According to PBE, chromium(III) fluoride (CrF3) in R-3c, no. 167 has a unit-cell volume (hexagonal axes, 24 atoms) of 294.4 Å³ and a volume per atom of 12.27 Å³.
According to vdW-DF3-opt2, erlichmanite (osmium disulfide) has a unit-cell volume (12 atoms) of 180.0 Å³ and a volume per atom of 15.00 Å³.
At the PBEsol level, ScTiFe4 in F-43m (remark: doubtful) shows a unit-cell volume (24 atoms) of 307.8 Å³.
According to PBEsol, ZrSi2N4 in P21/m, no. 11 has a unit-cell volume of 173.3 Å³, a number of atoms in the cell of 14 and a volume per atom of 12.38 Å³.
According to PBEsol, vanadium pentoxide (V2O5) in I4/mmm, no. 139 has a unit-cell volume (14 atoms) of 214.2 Å³.
According to r2SCAN, In2AlF5 in P4/mmm, no. 123 has a unit-cell volume (Z = 1) of 144.3 Å³.
At the revPBE level, half-Heusler YNiBi in F-43m shows a unit-cell volume of 278.0 Å³, a number of atoms in the cell of 12 and a volume per atom of 23.16 Å³.
According to PBEsol, CuCrO2 in R-3m (remark: not the ground state) has a unit-cell volume (hexagonal axes, Z = 3) of 129.1 Å³ and a volume per atom of 10.76 Å³.